Formula	Symmetry	Theory	Remark	Result
Al5P2Sb3	Imm2	DFT (PBEsol)	-	electron effective mass 0.35 m₀
rhombohedral In6WO12(0001) on top of orthorhombic PtF4(100)	-	r²SCAN+rVV10	-	ideal work of separation (W_sep) 0.86 J/m2; shortest film–substrate distance 2.00 angstrom; interface dipole -2.43 eV
amorphous HfZrLaOxNy (Hf:Zr:La = 58:28:14, O:N = 56:44)	-	r2SCAN meta-GGA	a learned potential made the glass	static dielectric constant 25.737
hexagonal Gd2O3	-	r2SCAN meta-GGA	-	net magnetization 2.80 μB per atom
orthorhombic ZnNiVO4	C222_1	r²SCAN+U	-	hull distance 0.0 meV/atom; theoretical density 5.47 g/cc
orthorhombic Li2HgSnF8	Cmmm	HSE06 hybrid DFT	-	computed smallest valence-to-conduction band separation at the same k-point 5.45 eV; computed E_g (with SOC) 4.72 eV; computed smallest direct gap including spin–orbit coupling (SOC) 5.29 eV
Cs4PdP2Se8	P21/c	r²SCAN+rVV10 shifted to the HSE06 gap	-	computed onset–gap separation (E_onset − E_gap) 0.15 eV; energy at which direct absorption first reaches 10 per micrometre 3.26 eV; α_direct at λ = 589 nm 0.00 per μm; ideal solar conversion efficiency of a 0.5 micron thick PV cell without phonon-assisted absorption 12.1 %
triclinic Na3MgMn2O6	P1	r²SCAN+U	-	elastic tensor component C44 61.5 GPa; elastic tensor component C55 63.2 GPa; elastic tensor component C66 93.0 GPa; elastic tensor component C14 4.4 GPa; elastic tensor component C15 -9.2 GPa; elastic tensor component C16 20.3 GPa